Simulation summary

With SevenNet-l3i5 (machine-learned potential), we obtain for K2TaNbO6 [Fm-3m] a cell volume (40 atoms) of 528.9 Å³ and a volume per atom of 13.22 Å³.
Calculations on In3AsP2 [Cc] with r²SCAN+rVV10 yield a unit cell volume of 631.7 Å³, a number of atoms in the cell of 24 and a volume per atom of 26.32 Å³.
With r²SCAN+rVV10, we obtain for LiIn2Ga2As3Se2 [I-4m2] a cell volume V (20 atoms) of 497.0 Å³.
Calculations on AlMo3O6 [P-1] with r2SCAN meta-GGA yield a volume of the conventional unit cell (40 atoms) of 420.0 Å³.
Calculations on Sr2HfRuO6 [I4/m] with MACE-MPA-0 (machine-learned potential) yield a volume of the conventional unit cell (Z = 2) of 265.4 Å³.
Calculations on α-Zn3V2O8 with PET-OMAD-S (machine-learned potential) yield a cell volume V of 575.4 Å³ and a number of atoms in the cell of 52.
With r²SCAN+rVV10, we obtain for La4CO3 [Cmmm] a unit cell volume (16 atoms) of 286.1 Å³ and a volume per atom of 17.88 Å³.
Calculations on W4RhAl5 [P4/m] with r²SCAN+SOC yield a volume of the conventional unit cell (Z = 1) of 148.2 Å³ and a volume per atom of 14.82 Å³.
Calculations on LiOsF6 [R-3] with r2SCAN meta-GGA yield a unit cell volume (hexagonal axes) of 300.2 Å³, a number of formula units Z of 3 and a volume per atom of 12.51 Å³.
With r2SCAN meta-GGA, we obtain for Ca2OSe [I-42d] a unit cell volume of 348.8 Å³ and a number of formula units Z of 4.
With HSE06 hybrid DFT, we obtain for CsSnI3 [R-3] a unit cell volume (hexagonal axes, 30 atoms) of 1679 Å³.
With SCAN+rVV10, we obtain for Pt3STeSe4 [P1] a unit-cell volume (Z = 1) of 193.0 Å³.